Calculated properties

crystal, method, remark, κ_AF(300 K) [W/m-K], 300 K thermal diffusivity [mm²/s]
amorphous Sb36Te39Se25, r2SCAN+rVV10, a learned potential made the glass; this method failed its lab check; its conductivities tend to be low, 0.166, 0.138
"a-In–Ge–Zn–Al–O (20.8 at.% In, 8.6 at.% Ge, 5.1 at.% Zn, 4.7 at.% Al and 60.7 at.% O)", r2SCAN+rVV10, a learned potential made the glass; this method failed its lab check; its conductivities tend to be low, 0.698, 0.288
a-GeTeSe (atomic ratio Ge:Te:Se = 43:38:19), r2SCAN+rVV10, a learned potential made the glass; this method failed its lab check; its conductivities tend to be low, 0.160, 0.122
"a-In–Zn–O (36.7 at.% In, 4.1 at.% Zn and 59.2 at.% O)", r2SCAN+rVV10, a learned potential made the glass; this method failed its lab check; its conductivities tend to be low, 0.782, 0.319
amorphous C46Si35B11H8 at 2.698 g/cm³, r2SCAN+rVV10, a learned potential made the glass; this method failed its lab check; its conductivities tend to be low, 1.38, 0.650
"a-Si–Ca–O–N (39.4 at.% Si, 2.5 at.% Ca, 11.6 at.% O and 46.5 at.% N)", r2SCAN+rVV10, a learned potential made the glass; this method failed its lab check; its conductivities tend to be low, 1.29, 0.632
"a-Hf–Ge–O (31 at.% Hf, 2.3 at.% Ge and 66.7 at.% O)", r2SCAN+rVV10, a learned potential made the glass; this method failed its lab check; its conductivities tend to be low, 0.813, 0.325
a-AsSbTeSe (atomic ratio As:Sb:Te:Se = 17:27:50:6), r2SCAN+rVV10, a learned potential made the glass; this method failed its lab check; its conductivities tend to be low, 0.157, 0.130